Simulation summary

Compound  Space group  Theory  Remark  Result
Mg$_2$SSe$_7$Sn$_3$  P2$_1$3, #198  r2SCAN+rVV10  -  volume of the conventional unit cell 1315 Å³; number of formula units Z 4; volume per atom 25.28 Å³
spinel Cu2GeO4  I41/amd  r2SCAN  -  volume of the conventional unit cell 302.7 Å³; number of atoms in the cell 28
AlB2N2P  I-4m2  PBEsol  -  volume of the conventional unit cell (12 atoms) 111.6 Å³
InS$_2$Sb$_3$Te$_4$  Pm, #6  r2SCAN+D3(BJ)  -  volume of the conventional unit cell 298.7 Å³; number of formula units Z 1; volume per atom 29.87 Å³
Ga4AlSb5  I-4  HSE06  -  volume of the conventional unit cell 580.3 Å³; number of formula units Z 2
Al$_6$NbTi  Cmme, #67  MACE-MPA-0 (machine-learned potential)  -  volume of the conventional unit cell 496.2 Å³; number of atoms in the cell 32
Hf$_4$N$_3$  R3m, #160  r2SCAN  -  volume of the conventional unit cell (hexagonal axes, Z = 3) 278.0 Å³
AuRhTa  I4mm, #107  PBEsol  -  volume of the conventional unit cell (6 atoms) 96.04 Å³
Cs$_3$F$_{13}$K$_2$Mg$_4$  I4/mmm, #139  r2SCAN+rVV10  -  volume of the conventional unit cell 643.7 Å³; number of formula units Z 2
H4MnP3NS6  R3  PET-OMat-S (machine-learned potential)  -  volume of the conventional unit cell (hexagonal axes) 809.6 Å³; number of formula units Z 3
Ag$_2$Al$_2$CoCuTi$_2$  P-4m2, #115  r2SCAN  doubtful  volume of the conventional unit cell (Z = 1) 118.3 Å³
O$_5$SbTa  Cmcm, #63  PET-OMat-S (machine-learned potential)  -  volume of the conventional unit cell 525.8 Å³; number of formula units Z 4
HfTi3S8  I-42m  PET-OMat-S (machine-learned potential)  -  volume of the conventional unit cell 461.3 Å³; number of formula units Z 2
BiSe$_6$Te$_2$  C2/m, #12  vdW-DF-cx  -  volume of the conventional unit cell 484.9 Å³; number of formula units Z 2
NaSmTe$_2$  R-3m, #166  r2SCAN  -  volume of the conventional unit cell (hexagonal axes, 12 atoms) 401.1 Å³
Co$_2$N$_3$W  Imm2, #44  r2SCAN  -  volume of the conventional unit cell 135.8 Å³; number of formula units Z 2
GdIrO3  P21/c  r2SCAN  -  volume of the conventional unit cell (Z = 4) 266.0 Å³
Se$_2$SnSr  Cm, #8  r2SCAN  -  volume of the conventional unit cell (8 atoms) 240.0 Å³
B1 vanadium carbide  -  HSE06  -  volume of the conventional unit cell (8 atoms) 69.36 Å³
Gd$_2$InOSc  P4/mmm, #123  PBEsol  not the ground state; doubtful  volume of the conventional unit cell 101.4 Å³; number of atoms in the cell 5
CNa$_6$Te  P-6m2, #187  PBEsol  -  volume of the conventional unit cell 199.4 Å³; number of atoms in the cell 8
AgC$_2$CuF$_6$O$_6$S$_2$  R3, #146  r2SCAN+D3(BJ)  -  volume of the conventional unit cell (hexagonal axes) 715.8 Å³; number of atoms in the cell 54; volume per atom 13.25 Å³
ScTa2C3  Immm  r2SCAN  -  volume of the conventional unit cell (12 atoms) 136.6 Å³; volume per atom 11.38 Å³
Cs2MoO2S2  C2/c  PBEsol  -  volume of the conventional unit cell 788.3 Å³; number of atoms in the cell 28